Calculated properties

Task: estimate the r2SCAN meta-GGA result for PtSrSbO$_6$ (space group P312) (temp. 300 K).
Answer: median free path of the heat carriers 30 nm, median group velocity v$_g$ of the heat carriers 2.3 km s⁻¹ and κ-weighted median phonon relaxation time 13 ps

Q: What does r2SCAN+U give for manganese(III) arsenate (MnAsO$_4$) (space group P2$_1$/c) (temp. 300 K)?
A: The median free path of the heat carriers is 12 nm, the median group velocity v$_g$ of the heat carriers is 2.6 km s⁻¹ and the κ-weighted median phonon relaxation time is 4.3 ps.

Task: estimate the r2SCAN+U result for CoTa2O6 (space group P42/mnm) (at 300 K).
Answer: median free path of the heat carriers 18 nm, median group velocity v$_g$ of the heat carriers 2.8 km s⁻¹ and κ-weighted median phonon relaxation time 5.8 ps

Q: What does r2SCAN meta-GGA give for Ga$_5$CuS$_8$ (space group P$\bar{4}$2m) (temp. 300 K)?
A: The median free path of the heat carriers is 140 nm, the median group velocity v$_g$ of the heat carriers is 2.6 km s⁻¹ and the κ-weighted median phonon relaxation time is 57 ps.

Task: estimate the r2SCAN meta-GGA result for Mn$_2$BaAsP (space group I4mm) (temp. 300 K).
Answer: median free path of the heat carriers 20 nm, median group velocity v$_g$ of the heat carriers 1.9 km s⁻¹ and κ-weighted median phonon relaxation time 11 ps

Task: estimate the r2SCAN+U result for Lu$_2$CoS$_2$O$_{14}$Te$_2$ (space group P$\bar{1}$) (temp. 300 K).
Answer: median free path of the heat carriers 35 nm, median group velocity v$_g$ of the heat carriers 2.2 km s⁻¹ and κ-weighted median phonon relaxation time 12 ps

Task: estimate the r2SCAN meta-GGA result for Ir$_3$Cr (space group Pm$\bar{3}$m) (temp. 600 K).
Answer: median free path of the heat carriers 12 nm, median group velocity v$_g$ of the heat carriers 2.3 km s⁻¹ and κ-weighted median phonon relaxation time 5.5 ps

Q: What does r2SCAN meta-GGA give for full-Heusler AlTaFe$_2$ (temp. 600 K)?
A: The median free path of the heat carriers is 90 nm, the median group velocity v$_g$ of the heat carriers is 3.7 km s⁻¹ and the κ-weighted median phonon relaxation time is 25 ps.

Task: estimate the r2SCAN meta-GGA result for Al$_2$MnSeS$_3$ (space group P1) (temp. 300 K).
Answer: median free path of the heat carriers 120 nm, median group velocity v$_g$ of the heat carriers 2.9 km s⁻¹ and κ-weighted median phonon relaxation time 37 ps

Task: estimate the r2SCAN meta-GGA result for SrCaPb (space group Pnma) (at 300 K).
Answer: median free path of the heat carriers 22 nm, median group velocity v$_g$ of the heat carriers 1.6 km s⁻¹ and κ-weighted median phonon relaxation time 14 ps

Task: estimate the r2SCAN+rVV10 result for triclinic niobium trisulfide (temp. 300 K).
Answer: median free path of the heat carriers 54 nm, median group velocity v$_g$ of the heat carriers 2.9 km s⁻¹ and κ-weighted median phonon relaxation time 17 ps

Q: What does r2SCAN+U give for FeSc2SnO6 (space group P1) (at 600 K)?
A: The median free path of the heat carriers is 22 nm, the median group velocity v$_g$ of the heat carriers is 3.4 km s⁻¹ and the κ-weighted median phonon relaxation time is 5.2 ps.

Task: estimate the r2SCAN meta-GGA result for post-titanite CaGe$_2$O$_5$ (temp. 300 K).
Answer: median free path of the heat carriers 63 nm, median group velocity v$_g$ of the heat carriers 4.0 km s⁻¹ and κ-weighted median phonon relaxation time 15 ps

Task: estimate the r2SCAN meta-GGA result for Ce3FeInS7 (space group P63) (at 300 K).
Answer: median free path of the heat carriers 16 nm, median group velocity v$_g$ of the heat carriers 2.0 km s⁻¹ and κ-weighted median phonon relaxation time 7.0 ps

Task: estimate the r2SCAN+U result for MgNiPdO4 (space group Imma) (at 600 K).
Answer: median free path of the heat carriers 83 nm, median group velocity v$_g$ of the heat carriers 3.6 km s⁻¹ and κ-weighted median phonon relaxation time 19 ps

Q: What does r2SCAN meta-GGA give for DyMoO4F (space group P21/c) (at 600 K)?
A: The median free path of the heat carriers is 8.8 nm, the median group velocity v$_g$ of the heat carriers is 2.4 km s⁻¹ and the κ-weighted median phonon relaxation time is 3.4 ps.